DFT results

RhAlCu₆ (space group P4/mmm) / PET-OMat-S (machine-learned potential) / Hill shear modulus: 53.84 GPa / Hill Young's modulus E_H: 144.3 GPa / stiffness matrix element C11: 213.4 GPa / stiffness matrix element C12: 96.47 GPa / stiffness matrix element C13: 139.4 GPa / stiffness matrix element C33: 179.1 GPa
TaRuAs(110) surface (space group F4̄3m), top layer TaRuAs, then TaRuAs, from the bulk band edges / DFT (r2SCAN) / surface IP: 4.27 eV
Sr₂Pt₄Sn₃Sb (space group P4̄m2) / DFT (r2SCAN) / worst-axis resistivity scaling figure of merit ρ_0 × λ: 81.5 ×10⁻¹⁶ Ω m²
AuSb (space group Fm3̄m) / DFT (r2SCAN) / free-carrier plasma energy without interband screening: 9.93 eV / ħω of the lowest plasmon: 9.61 eV / −ε_1/ε_2 at 633 nm: 1.3 / solar energy absorption of an opaque layer: 16 % / daylight transmittance of a 10 nm film: 17 % / mean imaginary dielectric constant ε₂ due to interband transitions at wavelengths of 800 to 2500 nm: 24
Na₂Ni₂B₁₂O₂₁ (space group C2/c) / r2SCAN+U / bulk modulus K: 63 GPa
diamond cubic Si (space group Fd-3m), In on Si's site next to In on Si's site / hybrid DFT (HSE06) / binding energy of the complex (energy cost of separating the pair) for (In_Si–In_Si)× formed from In_Si× + In_Si×: 1.07 eV / binding energy of the complex (energy cost of separating the pair) for (In_Si–In_Si)′ formed from In_Si′ + In_Si×: 0.41 eV
CsCl-type CsCl, chlorine vacancy hopping, charge state +1 / RPA+ on HSE06's orbitals (remark: not checked against measurements) / barrier height for a single migration step of 4.14 Å (shortest jump length): 0.35 eV
ZnAl₂S₄ (space group I4̄) / DFT (r2SCAN) / magnetization M: 0.00 μ_B/atom
C₂H₅N₄Cl (space group P2₁) / r2SCAN+rVV10 / Pugh ratio (K/G): 2.32 / longitudinal wave speed c_L: 3.96 km/s / transverse elastic wave velocity v_t: 2.07 km/s / average speed of sound: 2.32 km/s / θ_Debye: 312 K / minimum lattice contribution to the thermal conductivity: 0.92 W m-1 K-1
monoclinic Ga₂O₃, nearest-neighbor Liᵢ–S_O pair / hybrid DFT (HSE06) / binding energy of the complex (energy cost of separating the pair) for (S_O–Liᵢ)••• formed from S_O•• + Liᵢ•: -0.46 eV / binding energy of the complex (energy cost of separating the pair) for (S_O–Liᵢ)• formed from S_O× + Liᵢ•: 0.03 eV
Mg₄P₆N₁₂Te (space group I4̄3m) / DFT (r2SCAN) (remark: signs depend on the cell's orientation) / lattice contribution to the linear electro-optic coefficient r41: -0.06 pm/V
Ti₄InAs₃ (space group P6₃/mmc), +2% biaxial strain in the (11-20) plane / DFT (r2SCAN) / V/N: 18.8 Å³ per atom
ZrNb₃B₄ (space group Pmm2) / DFT (r2SCAN) (remark: metallic, and in good metals electrons carry most of the heat) / Pugh ratio (K/G): 1.29 / longitudinal wave speed c_L: 8.30 km/s / transverse elastic wave velocity v_t: 5.12 km/s / average speed of sound: 5.65 km/s / θ_Debye: 736 K / minimum lattice contribution to the thermal conductivity: 2.0 W m-1 K-1
C₁₂H₂₈O₄P₂S₄ (space group P1̄) / r2SCAN+rVV10 / E_hull: 67 meV/atom / E_coh per atom: 4.15 eV atom⁻¹ / density ρ: 1.41 g/cm3
SrCu₄Si (space group Cmmm) / DFT (r2SCAN) / C_abs/V of a small sphere in water (400–700 nm): 28 μm²/μm³ / C_abs/V of a small sphere in water (700–1350 nm): 4.2 μm²/μm³
UV₂ (space group Fd3̄m), +1.5% uniaxial strain along [001] / N12 / mean density of states in a window of roughly ±0.2 eV centred on E_F: 2.118 states/eV per atom / E(ε) − E(0): 1.867 meV/atom / σ (uniaxial, tension positive): 2.656 GPa
ThAu₂Si₂ (space group I4/mmm), holes / r2SCAN + spin-orbit coupling (remark: The undoped crystal's own electrons and holes change the coefficient by 10 μV/K or more up to 10²¹ per cm³ at 300 K, up to 10²¹ at 600 K and up to 10²¹ at 900 K, and the second set's often at heavier doping and lower temperature too. Those values, of which some even have their sign reversed, hang on the overlap, and on giving electrons and holes the same relaxation time. r2SCAN can close a real gap) / highest power factor normalised by the relaxation time at 300 K: 0.48 ×10¹⁰ W/(m K² s) / highest power factor normalised by the relaxation time at 600 K: 0.50 ×10¹⁰ W/(m K² s) / highest power factor normalised by the relaxation time at 900 K: 0.27 ×10¹⁰ W/(m K² s)
Ca₁₂MgZn₅ (space group Immm) / DFT (r2SCAN) / worst-axis resistivity scaling figure of merit ρ_0 × λ: 29.3 ×10⁻¹⁶ Ω m²
Sc₅Ir₄Pd (space group P4/mmm) / DFT (r2SCAN) / density of states at the Fermi level with spin-orbit coupling: 0.29 per eV per atom
P42/mnm MgF2(100) on Fm-3m KBr(100) / r2SCAN+rVV10 / ideal work of separation: 0.394 J/m² / shortest nearest-neighbour distance across the interface: 2.50 Å / interface dipole: 1.60 eV
Ni₄AuGa₃ (space group P4/mmm) / DFT (r2SCAN) / plasma frequency: 5.29 eV / rms electron group velocity at E_F: 5.01 ×10⁵ m/s / electrical resistivity times electron MFP: 9.18 ×10⁻¹⁶ Ω m² / min. plasma freq.: 5.22 eV / maximum plasma frequency: 5.32 eV / ρλ product along the best axis: 8.67 ×10⁻¹⁶ Ω m²
Cu₈O₈(NO₃) (space group Fmm2) / DFT (r2SCAN) / average Bader volume of Cu: 9.9 Å³ / average Bader volume of N: 5.7 Å³ / average Bader volume of O: 11.4 Å³
Na2YPuS4 (space group P2/m) / DFT (r2SCAN) / electron effective mass along [010]: 4.1 m₀
BiCuO2 (space group P21/m), interstitial O / hybrid DFT (HSE06) (remark: further charges may be stable) / (0/−) CTL above the VBM: 0.80 eV / (0/−) CTL below the CBM: 1.03 eV / (−/2−) CTL above the VBM: 1.40 eV / (−/2−) CTL below the CBM: 0.43 eV